First-principles data

Crystal	Symmetry	Method	Result
KCaP	P4/nmm	DFT-PBE	conventional cell volume (Z = 2) 190.1 Å³; volume per atom 31.69 Å³
KClO3	Pnma	DFT-PBEsol	conventional cell volume 348.0 Å³; number of formula units Z 4; volume per atom 17.40 Å³
CuCrTiO4	C2/m	r²SCAN+U	conventional cell volume 1520 Å³; number of atoms in the cell 140
neodymium(III) telluride	Pnma	BEEF-vdW	conventional cell volume 671.8 Å³; number of formula units Z 4
Pd2Cu2InSn	I4mm	DFT-r2SCAN	conventional cell volume 199.2 Å³; number of formula units Z 2; volume per atom 16.60 Å³
Mg2BiN	R-3m	r²SCAN+SOC	conventional cell volume (hexagonal axes) 211.0 Å³; number of atoms in the cell 12
ZrBr	P-6m2	DFT-PBE	conventional cell volume 112.8 Å³; number of atoms in the cell 4; volume per atom 28.21 Å³
RaSnF6	R-3	DFT-HSE06	conventional cell volume (hexagonal axes, Z = 3) 385.7 Å³; volume per atom 16.07 Å³
KCu8As4	I4/m	DFT-r2SCAN	conventional cell volume 427.7 Å³; number of atoms in the cell 26
SrLaZr2O6	I-42m	MACE-MPA-0 (machine-learned potential)	conventional cell volume 286.3 Å³; number of atoms in the cell 20
La2MgGe3Si3	Amm2	DFT-PBEsol	conventional cell volume 382.7 Å³; number of atoms in the cell 18
CoPtRu6Si8	Pm	DFT-PBEsol	conventional cell volume 211.7 Å³; number of formula units Z 1